r2SCAN+SOC gives negative charge carriers (e⁻) in ordered Hf0.5Zr0.5O2 (space group P21/c) an absolute Seebeck coefficient S(T = 900 K) at doping level N = 1e+18 cm⁻³ of -824 uV/K, an absolute Seebeck coefficient S(T = 900 K) at doping level N = 1e+19 cm⁻³ of -626 uV/K, an absolute Seebeck coefficient S(T = 900 K) at doping level N = 1e+20 cm⁻³ of -429 uV/K and an absolute Seebeck coefficient S(T = 900 K) at doping level N = 1e+21 cm⁻³ of -240 uV/K. HSE06+SOC predicts that negative charge carriers (e⁻) in CsBeF3 (space group Pnma) has an absolute Seebeck coefficient S(T = 900 K) at doping level N = 1e+18 cm⁻³ of -555 uV/K, an absolute Seebeck coefficient S(T = 900 K) at doping level N = 1e+19 cm⁻³ of -358 uV/K and an absolute Seebeck coefficient S(T = 900 K) at doping level N = 1e+20 cm⁻³ of -173 uV/K. HSE06+SOC predicts that negative charge carriers (e⁻) in RhSnTe (space group P21/c) has an absolute Seebeck coefficient S(T = 900 K) at doping level N = 1e+18 cm⁻³ of 1 uV/K, an absolute Seebeck coefficient S(T = 900 K) at doping level N = 1e+19 cm⁻³ of -286 uV/K, an absolute Seebeck coefficient S(T = 900 K) at doping level N = 1e+20 cm⁻³ of -311 uV/K and an absolute Seebeck coefficient S(T = 900 K) at doping level N = 1e+21 cm⁻³ of -137 uV/K. r2SCAN+SOC gives negative charge carriers (e⁻) in Zn2GeF6 (space group P-31m) an absolute Seebeck coefficient S(T = 900 K) at doping level N = 1e+18 cm⁻³ of -585 uV/K, an absolute Seebeck coefficient S(T = 900 K) at doping level N = 1e+19 cm⁻³ of -388 uV/K, an absolute Seebeck coefficient S(T = 900 K) at doping level N = 1e+20 cm⁻³ of -200 uV/K and an absolute Seebeck coefficient S(T = 900 K) at doping level N = 1e+21 cm⁻³ of -78 uV/K. r2SCAN+SOC gives free holes in TaNiB2 (space group Pnma) (remark: The undoped crystal's own electrons and holes change the coefficient by 10 μV/K or more up to 10²¹ per cm³ at 300 K, up to 10²¹ at 600 K and up to 10²¹ at 900 K, and the second set's often at heavier doping and lower temperature too. Those values hang on the overlap, and on giving electrons and holes the same relaxation time. r2SCAN can close a real gap. HSE06 gives these bands no gap) an absolute Seebeck coefficient S(T = 900 K) at doping level N = 1e+18 cm⁻³ of 1 uV/K, an absolute Seebeck coefficient S(T = 900 K) at doping level N = 1e+19 cm⁻³ of 1 uV/K, an absolute Seebeck coefficient S(T = 900 K) at doping level N = 1e+20 cm⁻³ of 1 uV/K and an absolute Seebeck coefficient S(T = 900 K) at doping level N = 1e+21 cm⁻³ of 4 uV/K. r2SCAN+SOC predicts that holes in CaAu2SnS4 (space group I222) has an absolute Seebeck coefficient S(T = 900 K) at doping level N = 1e+18 cm⁻³ of 605 uV/K, an absolute Seebeck coefficient S(T = 900 K) at doping level N = 1e+19 cm⁻³ of 408 uV/K, an absolute Seebeck coefficient S(T = 900 K) at doping level N = 1e+20 cm⁻³ of 217 uV/K and an absolute Seebeck coefficient S(T = 900 K) at doping level N = 1e+21 cm⁻³ of 77 uV/K. r2SCAN+SOC gives free holes in K2La2Ti3O10 (space group I4/mmm) an absolute Seebeck coefficient S(T = 900 K) at doping level N = 1e+18 cm⁻³ of 843 uV/K, an absolute Seebeck coefficient S(T = 900 K) at doping level N = 1e+19 cm⁻³ of 645 uV/K, an absolute Seebeck coefficient S(T = 900 K) at doping level N = 1e+20 cm⁻³ of 446 uV/K and an absolute Seebeck coefficient S(T = 900 K) at doping level N = 1e+21 cm⁻³ of 247 uV/K. r2SCAN+SOC gives negative charge carriers (e⁻) in ordered ZnSe0.5S0.5 (space group R3m) an absolute Seebeck coefficient S(T = 900 K) at doping level N = 1e+18 cm⁻³ of -412 uV/K, an absolute Seebeck coefficient S(T = 900 K) at doping level N = 1e+19 cm⁻³ of -223 uV/K and an absolute Seebeck coefficient S(T = 900 K) at doping level N = 1e+20 cm⁻³ of -80 uV/K. HSE06+SOC predicts that negative charge carriers (e⁻) in delafossite copper(I) gallium oxide has an absolute Seebeck coefficient S(T = 900 K) at doping level N = 1e+18 cm⁻³ of -542 uV/K, an absolute Seebeck coefficient S(T = 900 K) at doping level N = 1e+19 cm⁻³ of -345 uV/K and an absolute Seebeck coefficient S(T = 900 K) at doping level N = 1e+20 cm⁻³ of -162 uV/K. r2SCAN+SOC predicts that holes in Ba3CaTa2O9 (space group P-3m1) has an absolute Seebeck coefficient S(T = 900 K) at doping level N = 1e+18 cm⁻³ of 846 uV/K, an absolute Seebeck coefficient S(T = 900 K) at doping level N = 1e+19 cm⁻³ of 647 uV/K, an absolute Seebeck coefficient S(T = 900 K) at doping level N = 1e+20 cm⁻³ of 449 uV/K and an absolute Seebeck coefficient S(T = 900 K) at doping level N = 1e+21 cm⁻³ of 251 uV/K. HSE06+SOC gives negative charge carriers (e⁻) in AgBO2 (silver metaborate) (space group Cc) an absolute Seebeck coefficient S(T = 900 K) at doping level N = 1e+18 cm⁻³ of -617 uV/K, an absolute Seebeck coefficient S(T = 900 K) at doping level N = 1e+19 cm⁻³ of -419 uV/K, an absolute Seebeck coefficient S(T = 900 K) at doping level N = 1e+20 cm⁻³ of -227 uV/K and an absolute Seebeck coefficient S(T = 900 K) at doping level N = 1e+21 cm⁻³ of -76 uV/K. HSE06+SOC predicts that holes in ScSiSe3 (space group R-3) has an absolute Seebeck coefficient S(T = 900 K) at doping level N = 1e+18 cm⁻³ of 786 uV/K, an absolute Seebeck coefficient S(T = 900 K) at doping level N = 1e+19 cm⁻³ of 588 uV/K, an absolute Seebeck coefficient S(T = 900 K) at doping level N = 1e+20 cm⁻³ of 389 uV/K and an absolute Seebeck coefficient S(T = 900 K) at doping level N = 1e+21 cm⁻³ of 190 uV/K. HSE06+SOC predicts that negative charge carriers (e⁻) in Li2AgGe (space group R-3m) has an absolute Seebeck coefficient S(T = 900 K) at doping level N = 1e+18 cm⁻³ of 9 uV/K, an absolute Seebeck coefficient S(T = 900 K) at doping level N = 1e+19 cm⁻³ of 9 uV/K, an absolute Seebeck coefficient S(T = 900 K) at doping level N = 1e+20 cm⁻³ of 9 uV/K and an absolute Seebeck coefficient S(T = 900 K) at doping level N = 1e+21 cm⁻³ of 9 uV/K. r2SCAN+SOC predicts that free holes in ordered Mg0.25Hg0.25Cd0.5S (space group I-42m) has an absolute Seebeck coefficient S(T = 900 K) at doping level N = 1e+18 cm⁻³ of 764 uV/K, an absolute Seebeck coefficient S(T = 900 K) at doping level N = 1e+19 cm⁻³ of 566 uV/K, an absolute Seebeck coefficient S(T = 900 K) at doping level N = 1e+20 cm⁻³ of 368 uV/K and an absolute Seebeck coefficient S(T = 900 K) at doping level N = 1e+21 cm⁻³ of 180 uV/K. HSE06+SOC predicts that negative charge carriers (e⁻) in KZnB3O6 (space group P-1) has an absolute Seebeck coefficient S(T = 900 K) at doping level N = 1e+18 cm⁻³ of -568 uV/K, an absolute Seebeck coefficient S(T = 900 K) at doping level N = 1e+19 cm⁻³ of -371 uV/K and an absolute Seebeck coefficient S(T = 900 K) at doping level N = 1e+20 cm⁻³ of -184 uV/K. HSE06+SOC gives negative charge carriers (e⁻) in CaAu2(SO4)4 (space group C2/m) (remark: The electrons are so heavy that they may hop rather than move in bands, which the calculation assumes) an absolute Seebeck coefficient S(T = 900 K) at doping level N = 1e+18 cm⁻³ of -829 uV/K, an absolute Seebeck coefficient S(T = 900 K) at doping level N = 1e+19 cm⁻³ of -630 uV/K, an absolute Seebeck coefficient S(T = 900 K) at doping level N = 1e+20 cm⁻³ of -432 uV/K and an absolute Seebeck coefficient S(T = 900 K) at doping level N = 1e+21 cm⁻³ of -234 uV/K. r2SCAN+SOC gives free holes in CaAg2S2 (space group P-3m1) an absolute Seebeck coefficient S(T = 900 K) at doping level N = 1e+18 cm⁻³ of 761 uV/K, an absolute Seebeck coefficient S(T = 900 K) at doping level N = 1e+19 cm⁻³ of 572 uV/K, an absolute Seebeck coefficient S(T = 900 K) at doping level N = 1e+20 cm⁻³ of 375 uV/K and an absolute Seebeck coefficient S(T = 900 K) at doping level N = 1e+21 cm⁻³ of 188 uV/K. r2SCAN+SOC predicts that free holes in AgCu2AsS4 (space group I-42m) (remark: The undoped crystal's own electrons and holes change the coefficient by 10 μV/K or more up to 10¹⁹ per cm³ at 600 K and up to 10²⁰ at 900 K, and the second set's often at heavier doping and lower temperature too. Those values hang on the gap, and on giving electrons and holes the same relaxation time. r2SCAN usually makes a gap too narrow. HSE06 gives these bands a gap of 1.21 eV) has an absolute Seebeck coefficient S(T = 900 K) at doping level N = 1e+18 cm⁻³ of 3 uV/K, an absolute Seebeck coefficient S(T = 900 K) at doping level N = 1e+19 cm⁻³ of 169 uV/K, an absolute Seebeck coefficient S(T = 900 K) at doping level N = 1e+20 cm⁻³ of 338 uV/K and an absolute Seebeck coefficient S(T = 900 K) at doping level N = 1e+21 cm⁻³ of 176 uV/K. HSE06+SOC gives free holes in AgIn5S8 (space group F-43m) an absolute Seebeck coefficient S(T = 900 K) at doping level N = 1e+18 cm⁻³ of 66 uV/K, an absolute Seebeck coefficient S(T = 900 K) at doping level N = 1e+19 cm⁻³ of 598 uV/K, an absolute Seebeck coefficient S(T = 900 K) at doping level N = 1e+20 cm⁻³ of 417 uV/K and an absolute Seebeck coefficient S(T = 900 K) at doping level N = 1e+21 cm⁻³ of 216 uV/K. r2SCAN+SOC gives free holes in Rb2NaBiF6 (space group Fm-3m) (remark: The holes are so heavy that they may hop rather than move in bands, which the calculation assumes) an absolute Seebeck coefficient S(T = 900 K) at doping level N = 1e+18 cm⁻³ of 839 uV/K, an absolute Seebeck coefficient S(T = 900 K) at doping level N = 1e+19 cm⁻³ of 640 uV/K, an absolute Seebeck coefficient S(T = 900 K) at doping level N = 1e+20 cm⁻³ of 441 uV/K and an absolute Seebeck coefficient S(T = 900 K) at doping level N = 1e+21 cm⁻³ of 238 uV/K. r2SCAN+SOC gives negative charge carriers (e⁻) in DyTiO3Cl (space group C2/m) (remark: The electrons are so heavy that they may hop rather than move in bands, which the calculation assumes) an absolute Seebeck coefficient S(T = 900 K) at doping level N = 1e+18 cm⁻³ of -798 uV/K, an absolute Seebeck coefficient S(T = 900 K) at doping level N = 1e+19 cm⁻³ of -600 uV/K, an absolute Seebeck coefficient S(T = 900 K) at doping level N = 1e+20 cm⁻³ of -401 uV/K and an absolute Seebeck coefficient S(T = 900 K) at doping level N = 1e+21 cm⁻³ of -199 uV/K. HSE06+SOC predicts that free holes in AgCuS (copper silver sulfide) (space group Cmcm) has an absolute Seebeck coefficient S(T = 900 K) at doping level N = 1e+18 cm⁻³ of 588 uV/K, an absolute Seebeck coefficient S(T = 900 K) at doping level N = 1e+19 cm⁻³ of 427 uV/K, an absolute Seebeck coefficient S(T = 900 K) at doping level N = 1e+20 cm⁻³ of 244 uV/K and an absolute Seebeck coefficient S(T = 900 K) at doping level N = 1e+21 cm⁻³ of 116 uV/K. r2SCAN+SOC gives free holes in Sr6GeO8 (space group Fm-3m) an absolute Seebeck coefficient S(T = 900 K) at doping level N = 1e+18 cm⁻³ of 812 uV/K, an absolute Seebeck coefficient S(T = 900 K) at doping level N = 1e+19 cm⁻³ of 613 uV/K, an absolute Seebeck coefficient S(T = 900 K) at doping level N = 1e+20 cm⁻³ of 415 uV/K and an absolute Seebeck coefficient S(T = 900 K) at doping level N = 1e+21 cm⁻³ of 217 uV/K. HSE06+SOC gives free holes in AsTeSe (space group C2/m) an absolute Seebeck coefficient S(T = 900 K) at doping level N = 1e+18 cm⁻³ of 162 uV/K, an absolute Seebeck coefficient S(T = 900 K) at doping level N = 1e+19 cm⁻³ of 352 uV/K, an absolute Seebeck coefficient S(T = 900 K) at doping level N = 1e+20 cm⁻³ of 228 uV/K and an absolute Seebeck coefficient S(T = 900 K) at doping level N = 1e+21 cm⁻³ of 79 uV/K. HSE06+SOC gives negative charge carriers (e⁻) in P4ON6 (space group Pnnm) an absolute Seebeck coefficient S(T = 900 K) at doping level N = 1e+18 cm⁻³ of -689 uV/K, an absolute Seebeck coefficient S(T = 900 K) at doping level N = 1e+19 cm⁻³ of -491 uV/K, an absolute Seebeck coefficient S(T = 900 K) at doping level N = 1e+20 cm⁻³ of -294 uV/K and an absolute Seebeck coefficient S(T = 900 K) at doping level N = 1e+21 cm⁻³ of -118 uV/K. HSE06+SOC gives holes in CdGaSbS (space group R3m) an absolute Seebeck coefficient S(T = 900 K) at doping level N = 1e+18 cm⁻³ of 441 uV/K, an absolute Seebeck coefficient S(T = 900 K) at doping level N = 1e+19 cm⁻³ of 318 uV/K and an absolute Seebeck coefficient S(T = 900 K) at doping level N = 1e+20 cm⁻³ of 151 uV/K. HSE06+SOC gives free holes in Hf2ZrGeO8 (space group I-42m) an absolute Seebeck coefficient S(T = 900 K) at doping level N = 1e+18 cm⁻³ of 854 uV/K, an absolute Seebeck coefficient S(T = 900 K) at doping level N = 1e+19 cm⁻³ of 655 uV/K, an absolute Seebeck coefficient S(T = 900 K) at doping level N = 1e+20 cm⁻³ of 457 uV/K and an absolute Seebeck coefficient S(T = 900 K) at doping level N = 1e+21 cm⁻³ of 262 uV/K. HSE06+SOC gives free holes in Ca2ScNbO6 (space group P21/c) an absolute Seebeck coefficient S(T = 900 K) at doping level N = 1e+18 cm⁻³ of 920 uV/K, an absolute Seebeck coefficient S(T = 900 K) at doping level N = 1e+19 cm⁻³ of 722 uV/K, an absolute Seebeck coefficient S(T = 900 K) at doping level N = 1e+20 cm⁻³ of 524 uV/K and an absolute Seebeck coefficient S(T = 900 K) at doping level N = 1e+21 cm⁻³ of 328 uV/K. HSE06+SOC predicts that negative charge carriers (e⁻) in LaMg3As3 (space group P63/mmc) has an absolute Seebeck coefficient S(T = 900 K) at doping level N = 1e+18 cm⁻³ of -666 uV/K, an absolute Seebeck coefficient S(T = 900 K) at doping level N = 1e+19 cm⁻³ of -476 uV/K, an absolute Seebeck coefficient S(T = 900 K) at doping level N = 1e+20 cm⁻³ of -281 uV/K and an absolute Seebeck coefficient S(T = 900 K) at doping level N = 1e+21 cm⁻³ of -104 uV/K. HSE06 gives free holes in DyIrSi3 (space group I4mm) an absolute Seebeck coefficient S(T = 900 K) at doping level N = 1e+18 cm⁻³ of 5 uV/K, an absolute Seebeck coefficient S(T = 900 K) at doping level N = 1e+19 cm⁻³ of 5 uV/K, an absolute Seebeck coefficient S(T = 900 K) at doping level N = 1e+20 cm⁻³ of 5 uV/K and an absolute Seebeck coefficient S(T = 900 K) at doping level N = 1e+21 cm⁻³ of 4 uV/K. r2SCAN+SOC predicts that negative charge carriers (e⁻) in LuAlO3 (lutetium orthoaluminate) (space group Pnma) has an absolute Seebeck coefficient S(T = 900 K) at doping level N = 1e+18 cm⁻³ of -747 uV/K, an absolute Seebeck coefficient S(T = 900 K) at doping level N = 1e+19 cm⁻³ of -549 uV/K, an absolute Seebeck coefficient S(T = 900 K) at doping level N = 1e+20 cm⁻³ of -354 uV/K and an absolute Seebeck coefficient S(T = 900 K) at doping level N = 1e+21 cm⁻³ of -178 uV/K. r2SCAN+SOC predicts that electrons in Ge5Te4Se (space group I4/mmm) (remark: The undoped crystal's own electrons and holes change the coefficient by 10 μV/K or more up to 10¹⁹ per cm³ at 300 K, up to 10²⁰ at 600 K and up to 10²⁰ at 900 K, and the second set's often at heavier doping and lower temperature too. Those values, of which some even have their sign reversed, hang on the gap, and on giving electrons and holes the same relaxation time. r2SCAN usually makes a gap too narrow. HSE06 gives these bands a gap of 0.25 eV) has an absolute Seebeck coefficient S(T = 900 K) at doping level N = 1e+18 cm⁻³ of 77 uV/K, an absolute Seebeck coefficient S(T = 900 K) at doping level N = 1e+20 cm⁻³ of -92 uV/K and an absolute Seebeck coefficient S(T = 900 K) at doping level N = 1e+21 cm⁻³ of -146 uV/K.